Calculated properties

compound  space group  method  result
Mn3PS8  R-3m  r2SCAN+rVV10  unit cell volume (hexagonal axes, 36 atoms) 660.2 Å³
MgIn2 intermetallic  I4/mmm  r2SCAN+rVV10  cell volume (6 atoms) 141.1 Å³
AgCo2Ni intermetallic  I4/mmm  GGA-PBE  unit cell volume (Z = 2) 101.0 Å³; volume per atom 12.62 Å³
Ga7N3Sb4  R3  PET-OMAD-S (machine-learned potential)  unit-cell volume (hexagonal axes) 809.0 Å³; number of formula units Z 3
Mg6Pd2Au  P-3m1  r²SCAN  volume of the unit cell (9 atoms) 162.2 Å³
AlIn4P4Sb  Imm2  PET-OMat-S (machine-learned potential)  volume of the conventional unit cell (20 atoms) 538.5 Å³
Hf3NbNi2  Fd-3m  r²SCAN  cell volume 1662 Å³; number of atoms in the cell 96
PtCu3As2  P-4m2  WC  unit cell volume (6 atoms) 88.87 Å³
RbLiHfF6 (rubidium lithium hafnium fluoride)  Pnma  r²SCAN  cell volume V 566.6 Å³; number of formula units Z 4; volume per atom 15.74 Å³
LiCa2AlSe4 (lithium calcium aluminum selenide)  I-4  sX-LDA  conventional cell volume (Z = 2) 434.5 Å³; volume per atom 27.15 Å³
Al3LiNaSbTe4  Pm  r2SCAN+rVV10  unit-cell volume 606.8 Å³; number of formula units Z 2
TaV intermetallic  Cmmm  GGA-PBE  volume of the unit cell 64.30 Å³; number of atoms in the cell 4
PtZn2Ge (platinum zinc germanide)  P6_3/mmc  HSE06  cell volume (Z = 2) 128.0 Å³
Ag4Cu  I4/mmm  GGA-PBEsol  unit cell volume 156.0 Å³; number of formula units Z 2
Be3SeS2  Cmc21  HSE06  cell volume (24 atoms) 364.3 Å³
Pt3SnS6Se2  P3m1  HSE06+D3(BJ)  cell volume (12 atoms) 225.5 Å³; volume per atom 18.80 Å³
Fr2PtH2  I4/mmm  MS2  unit cell volume (10 atoms) 265.8 Å³; volume per atom 26.58 Å³
BaMgRuIn2 intermetallic  P4/mmm  r²SCAN  unit-cell volume 137.7 Å³; number of atoms in the cell 5
HfSeH2  Pmn21  GGA-PBEsol  volume of the unit cell (8 atoms) 92.63 Å³; volume per atom 11.58 Å³
Sc5Pd4Pt5ZnSn4  R3m  r²SCAN  unit cell volume (hexagonal axes, 57 atoms) 1016 Å³
cubic AlF3  -  PET-OMAD-S (machine-learned potential)  volume of the conventional unit cell 47.20 Å³; number of formula units Z 1; volume per atom 11.80 Å³
Mg3ZnO4 (magnesium zinc oxide)  Cm  GGA-PBEsol  conventional cell volume (16 atoms) 189.6 Å³
Cs2Mo3O10 (cesium molybdenum oxide)  C2/c  r²SCAN  volume of the unit cell 1171 Å³; number of formula units Z 4
Al4PAs2Sb  Cmmm  GGA-PBEsol  cell volume 299.2 Å³; number of atoms in the cell 16; volume per atom 18.70 Å³
W4CuAl3  P3m1  GGA-PBEsol  volume of the conventional unit cell 120.8 Å³; number of atoms in the cell 8
InAl2Bi3 intermetallic  P3m1  GGA-PBEsol  cell volume (Z = 1) 203.7 Å³
Fe  Fm-3m  MEAM (force field)  unit cell volume 47.09 Å³; number of atoms in the cell 4; volume per atom 11.77 Å³
SrRa3Si2O8  P-3m1  r²SCAN  unit cell volume 235.3 Å³; number of atoms in the cell 14; volume per atom 16.81 Å³
TaP2SbO10  P4mm  GGA-PBEsol  conventional cell volume 212.3 Å³; number of formula units Z 1
γ'-MoC  -  HISS  volume of the conventional unit cell 80.64 Å³; number of formula units Z 4; volume per atom 10.08 Å³
Cs2FeScO4 (cesium iron scandium oxide)  C2  r2SCAN+U  volume of the conventional unit cell 626.9 Å³; number of atoms in the cell 32
SnSiO4  P2_1/c  GGA-PBE  cell volume 121.7 Å³; number of formula units Z 2; volume per atom 10.14 Å³